{"compound": "Na2LiCrH6", "space_group": "Fm-3m", "method": "r2SCAN", "EFG Vzz (H) [×10²¹ V/m²]": 0.86, "quadrupole asymmetry parameter for hydrogen": 0.00, "magnitude of CQ(H) [MHz]": 0.059, "position of the highest-frequency peak in the hydrogen NQR spectrum [MHz]": 0.044}
{"compound": "SrCaGe", "space_group": "Pnma", "system": "holes", "method": "r²SCAN with spin–orbit coupling", "remark": "The undoped crystal's own electrons and holes change the coefficient by 10 μV/K or more up to 10¹⁸ per cm³ at 600 K and up to 10¹⁹ at 900 K, and the second set's often at heavier doping and lower temperature too. Those values, of which some even have their sign reversed, hang on the gap, and on giving electrons and holes the same relaxation time. r2SCAN usually makes a gap too narrow", "maximum S²σ/τ at 300 K [×10¹⁰ W/(m K² s)]": 12, "maximum S²σ/τ at 600 K [×10¹⁰ W/(m K² s)]": 22, "maximum S²σ/τ at 900 K [×10¹⁰ W/(m K² s)]": 29}
{"compound": "LaAlH6", "space_group": "R-3m", "method": "BLYP", "cell volume per atom [Å^3/atom]": 10}
{"compound": "junction between LaLuO3 and LaScO3, coherently strained to (001)-oriented LaInO3", "method": "a dielectric-dependent hybrid with spin–orbit coupling", "ΔEv (LaLuO3 relative to LaScO3) [eV]": 0.278, "computed band gap Eg of LaLuO3 [eV]": 6.608, "computed band gap Eg of LaScO3 [eV]": 6.049}
{"compound": "ReAlSi", "space_group": "P4/nmm", "method": "r2SCAN", "magnetic moment [μ_B/atom]": 0.0}
{"compound": "MgRhIn3", "space_group": "Cmcm", "method": "r2SCAN", "plasma frequency [eV]": 5.47, "root mean square (RMS) electron velocity on the Fermi surface [×10⁵ m/s]": 8.12, "product of resistivity and mean free path [×10⁻¹⁶ Ω m²]": 14.2, "ωp,min [eV]": 4.96, "largest principal value of ωp [eV]": 6.34, "ρλ along the most favorable axis [×10⁻¹⁶ Ω m²]": 11.2}
{"compound": "cubic HfN(100) deposited on cubic Li2AgSb(110)", "method": "r²SCAN+rVV10", "shortest interatomic distance across the interface [Å]": 2.23, "dipole potential step across the interface [eV]": -1.93}
{"compound": "NaAgSe", "space_group": "P4/nmm", "method": "r2SCAN", "G [GPa]": 19, "Young's modulus [GPa]": 49}
{"compound": "Zr5Ge2Bi2", "space_group": "Cmce", "method": "r2SCAN", "unscreened free-electron (Drude) plasma energy [eV]": 1.96, "unscreened plasma energy (minimum over polarisation directions) [eV]": 1.91, "lowest plasmon energy [eV]": 17.05, "solar absorptivity of the opaque material [%]": 49, "light transmittance τv of a 10 nm layer [%]": 30, "spectral width of the indefinite-permittivity range [eV]": 0.00}
{"compound": "Ba3Zr2MoO9", "space_group": "C2/m", "method": "r²SCAN+U", "vibrational Helmholtz free energy at 50 K [meV atom⁻¹]": 54, "vibrational Helmholtz free energy at 100 K [meV atom⁻¹]": 52, "vibrational Helmholtz free energy at 200 K [meV atom⁻¹]": 39, "vibrational Helmholtz free energy at 298 K [meV atom⁻¹]": 18, "vibrational Helmholtz free energy at 600 K [meV atom⁻¹]": -84, "vibrational Helmholtz free energy at 1000 K [meV atom⁻¹]": -277}
{"compound": "amorphous B2O3 on Ga2AsP", "method": "dielectric-dependent PBE0", "remark": "a learned potential made the glass; this method failed its lab check", "computed gate dielectric bandgap [eV]": 10.384}
{"compound": "PuO2(SO4)", "space_group": "C2/c", "method": "HSE06", "computed band gap [eV]": 3.6}